Computed values

r2SCAN predicts that LiMnP in No. 55 has a bulk elastic modulus of 56 GPa.

r²SCAN+rVV10 gives cristobalite-like germanium diselenide in No. 122 a magnetic moment per atom of 0.00 Bohr magnetons per atom.

r²SCAN+rVV10 predicts that copper magnesium tin sulfide in No. 121 has a ΔE_f of -0.74 eV atom⁻¹.

r2SCAN gives SrTaRuAs2 in I-4m2 a Ta 5d orbital occupancy per atom of 4.0, a band center ε_5d − E_F of occupied Ta states of -3.17 eV, a Ru 4d orbital occupancy per atom of 7.4, a band center ε_4d − E_F of occupied Ru states of -2.68 eV, an As 4s orbital occupancy per atom of 1.6 and a band center ε_4s − E_F of occupied As states of -11.93 eV.

r²SCAN+SOC gives holes in Ba2Sr2Bi2S in No. 139 (remark: The undoped crystal's own electrons and holes change the coefficient by 10 μV/K or more up to 10¹⁸ per cm³ at 600 K and up to 10¹⁹ at 900 K, and the second set's often at heavier doping and lower temperature too. Those values hang on the gap, and on giving electrons and holes the same relaxation time. r2SCAN usually makes a gap too narrow) a 300 K Seebeck coefficient when doped to 1e+18 carriers per cubic centimeter of 446 μV/K, a 300 K Seebeck coefficient when doped to 1e+19 carriers per cubic centimeter of 255 μV/K, a 300 K Seebeck coefficient when doped to 1e+20 carriers per cubic centimeter of 94 μV/K and a 300 K Seebeck coefficient when doped to 1e+21 carriers per cubic centimeter of 15 μV/K.

r²SCAN+U+rVV10 predicts that Sr2CaBi2Cu2O8 in Ccc2 has an absolute value of eQV_zz/h at the calcium nucleus of 1.31 MHz, a highest nuclear quadrupole resonance frequency of calcium of 0.280 MHz, an EFG tensor eigenvalue V_zz for Bi of -79.5 ×10²¹ V/m², a Bi-site field-gradient asymmetry parameter of 0.37, an absolute value of eQV_zz/h at the bismuth nucleus of 811 MHz and a highest nuclear quadrupole resonance frequency of bismuth of 134 MHz.

r2SCAN gives Mn2TiSb in No. 225 a bulk elastic modulus of 100 GPa.

vdW-DF-cx predicts that Ti2PtPd in No. 65 has an electronic density of states near the Fermi level (within about 0.2 eV) of 1.122 states/eV per atom and a Fermi-surface average of v_F of 3.721 10⁵ m/s.

Experimentally, AgBr (Fm-3m) has a shear modulus of 9 GPa (rocksalt) and a Young's modulus of 24.7 GPa. r²SCAN+rVV10 gives rock-salt silver bromide in No. 225 a shear modulus G of 11 GPa and a Young modulus of 30 GPa.

r2SCAN gives Mg4ZrAu5 in No. 123 a magnetic polarization J of 0.044 T and a spin polarization at the Fermi level of 12 %.

r2SCAN predicts that Sc2CuIn3 in Pmm2 has a bulk elastic modulus of 78 GPa.

B3LYP predicts that PtAs2 in Pa-3 has an elastic stiffness constant C33 of 299 GPa, an elastic stiffness constant C44 of 75.5 GPa and an elastic stiffness constant C66 of 75.5 GPa.

PBEsol predicts that TiTaAuC in No. 160 (remark: doubtful) has a ρ(300 K) of 55.4 uOhm cm.

GW (G₀W₀@r²SCAN) predicts that iron phosphate-II has a theoretical band gap E_g of 3.42 eV.

r2SCAN gives MgZn2In2O6 in R3m (+1% biaxial strain in the (11-20) plane) (remark: without LO-TO splitting) a highest phonon wavenumber at q = 0 (without LO–TO splitting) of 716 cm^-1.

r²SCAN+rVV10 predicts that Ge3As2P in No. 12 has an exfoliation energy normalised by in-plane area of 19.0 meV/Å^2, an exfoliation energy E_exf of 64 meV per atom, a monolayer ionization potential of 5.56 eV and a monolayer EA of 3.78 eV.